We ran LDA on FeCoB2 (space group Amm2, orthorhombic) (remark: other calculations of this phase find no net moment) and found that its magnetic moment is 0.50 μB/formula unit.
We ran r2SCAN on CoPt5 (space group P4/mmm) and found that its total spin moment is 3.61 μB/formula unit.
When I2O5 (space group Cc, monoclinic) is calculated with r2SCAN+D4, the total spin moment per formula unit is 0.00 μB.
We ran r2SCAN+rVV10 on AgHg2InTe4 (space group I-42m, tetragonal) and found that its magnetic moment is 0.00 μB per formula unit.
When MgHg2ZnTe4 (space group I-4) is calculated with r2SCAN+rVV10, the total spin moment is 0.00 μB/formula unit.
We ran HSEsol on Fe6In2N (space group P4/mmm) (remark: doubtful: the cells may be in different spin or electronic states, so their differences needn't come from the stated change; another spin order may be lower) and found that its total moment μ_tot is 15.69 μB per formula unit.
When BaAuPb (space group P6_3/mmc, hexagonal) is calculated with r2SCAN, the total spin moment per formula unit is 0.00 μB.
We ran r2SCAN+rVV10 on Y4C5 (space group Pbam) and found that its net magnetic moment is 0.00 μB per formula unit.
When BiMnSe3 (space group C2/m, monoclinic) is calculated with rev-vdW-DF2, the total spin moment is 0.00 μB/formula unit.
When CuB2GeO6 (space group R-3, rhombohedral) is calculated with r2SCAN (remark: another spin order may be lower), the total spin moment per formula unit is 1.0 μB.
When ErPdAsP (space group P4/nmm, tetragonal) is calculated with r2SCAN (remark: another spin order may be lower), the magnetic moment per formula unit is 2.62 μB.
When Pt4Ge5 (space group Cmc2_1, orthorhombic) is calculated with r2SCAN, the net magnetic moment is 0.00 μB per formula unit.
When MnCoGe (space group Pnma) is calculated with PBEsol, the magnetic moment is 3.64 μB/formula unit.
We ran r2SCAN on CaSnN2 (space group R-3m, rhombohedral) and found that its net magnetic moment is 0.00 μB per formula unit.
We ran r2SCAN on Hf2VAl3 (space group R-3m, rhombohedral) and found that its total magnetic moment is 0.00 μB per formula unit.
When inverse Heusler Fe2RuSi is calculated with r2SCAN, the total spin moment is 5.21 μB/formula unit.
We ran WC on MnCuCo4Sn2 (space group P4/mmm, tetragonal) (remark: another spin order may be lower) and found that its total magnetic moment per formula unit is 5.32 μB.
When YCoSn4 (space group Cmmm, orthorhombic) is calculated with PBE, the magnetic moment is 0.00 μB per formula unit.
When LuOCl (space group P4/nmm) is calculated with HSE06, the total magnetic moment is 0.00 μB per formula unit.
When Cs2MgS3 (space group C2/m, monoclinic) is calculated with r2SCAN+rVV10, the magnetic moment per formula unit is 0.00 μB.
When NbMnRu2 (space group C2/m) is calculated with PBEsol (remark: another spin order may be lower), the magnetic moment is 3.76 μB/formula unit.
We ran r2SCAN+rVV10 on Nb5As2I8 (space group C2/m, monoclinic) (remark: the magnetic order is undecided) and found that its net magnetic moment is 1.00 μB per formula unit.
When Ag4RhNi (space group I422, tetragonal) is calculated with PBEsol+SOC (remark: another spin order may be lower), the total magnetic moment is 1.03 μB/formula unit.
We ran PBE on LiSr2AlS4 (space group P21) and found that its total spin moment per formula unit is 0.00 μB.
We ran r2SCAN on BaAu2Ge2 (space group I4/mmm) and found that its total moment μ_tot is 0.00 μB per formula unit.
We ran optB88-vdW on Co3RuSi4 (space group R3, rhombohedral) (remark: other calculations of this phase find no net moment) and found that its total spin moment is 0.81 μB/formula unit.
When Sr3AcV2O8 (space group C2, monoclinic) is calculated with r2SCAN+U, the net moment per formula unit is 0.00 μB.
When NiAs-type TiS is calculated with PBE, the magnetic moment is 0.00 μB per formula unit.
We ran r2SCAN on Li2FeGaO4 (space group Pc) and found that its net magnetic moment is 0.00 μB per formula unit.
When fergusonite TmNbO4 is calculated with r2SCAN (remark: 4f moments left out), the magnetic moment is 0.00 μB per formula unit.
We ran r2SCAN+U+rVV10 on MnSbF2 (space group R-3m, rhombohedral) and found that its net magnetic moment is 4.99 μB/formula unit.
We ran PBE on cubic SrRuO3 (space group Pm-3m, cubic) (remark: not the ground state) and found that its net moment is 2.07 μB/formula unit.